| crystal | symmetry | case | functional | mean relative phonon linewidth at room temperature (dispersion-corrected r2SCAN) [%] |
|---|---|---|---|---|
| CuCdMnPtO6 | Pmmm | temperature: 300 | Boltzmann equation in r2SCAN+rVV10 | 1.0 |
| rhombohedral Sb2Se2S | R-3m | - | Boltzmann equation in r2SCAN+rVV10 | 16.8 |